Computed values

| Formula | Space group | Theory | E above hull [meV/atom] | E<sub>coh</sub> per atom [eV atom⁻¹] | ρ [g cm⁻³] | ΔE<sub>f</sub> with SOC [eV atom⁻¹] |
|---|---|---|---|---|---|---|
| rhombohedral Ba<sub>3</sub>YIrO<sub>6</sub> | R-3c | DFT (r2SCAN) | 0.0 | 5.83 | 7.37 | -2.711 |